First-principles data

compound, symmetry, theory, theoretical width of the forbidden gap in the insulating spin sub-band [eV]
Ba3YPd2O9, P-3m1, DFT-r2SCAN, 0.93